PdAs2O6 in P-31m by r²SCAN => cell volume V 94.94 Å³, number of atoms in the cell 9, volume per atom 10.55 Å³
Mo3WSe8 in Pmm2 by PBE+D3(BJ) => cell volume V 236.8 Å³, number of formula units Z 1
Sr4V2O21Se6 in Fdd2 by PBEsol => cell volume V 3918 Å³, number of formula units Z 8, volume per atom 14.84 Å³
beta-yttrium pyrosilicate by r²SCAN => cell volume V (Z = 2) 286.9 Å³
ZnGeCSe in I212121 by SevenNet-l3i5 (machine-learned potential) => cell volume V (16 atoms) 281.5 Å³, volume per atom 17.60 Å³
AgBaSeF in P4/nmm by LDA => cell volume V 166.3 Å³, number of formula units Z 2, volume per atom 20.79 Å³
Au2Pd7Ta3 in I4/mmm by r²SCAN => cell volume V 374.2 Å³, number of formula units Z 2
NiPdCs4Sb4 in C2/m by PET-OMat-S (machine-learned potential) => cell volume V (Z = 2) 797.3 Å³
Tl2GeS in I-42d by HSE06 => cell volume V (16 atoms) 483.5 Å³
Co2NiSiGe in P-6m2 by revTPSS => cell volume V (5 atoms) 59.56 Å³
LiAuF4 in C2/m by r²SCAN => cell volume V 153.7 Å³, number of formula units Z 2
GaY2CdO in P4/mmm by PBEsol => cell volume V 98.92 Å³, number of formula units Z 1
α-PbO2-type silicon dioxide by SevenNet-0 (machine-learned potential) => cell volume V (12 atoms) 94.74 Å³, volume per atom 7.895 Å³
KAg3ClF5 in Pm by PBEsol => cell volume V 176.4 Å³, number of formula units Z 1
SnCl4·5H2O in C2/c by r2SCAN+rVV10 => cell volume V (Z = 4) 977.6 Å³
Al4P2AsSb in Pmm2 by PET-MAD-S 1.6+D3(BJ) (machine-learned potential) => cell volume V 182.6 Å³, number of formula units Z 1